Calculated properties

r2SCAN+rVV10 run on FePtSe4 (C2/m) finished: mean Bader charge on iron atoms = 0.85 e, mean Bader charge on platinum atoms = 0.16 e, mean Bader charge on selenium atoms = -0.25 e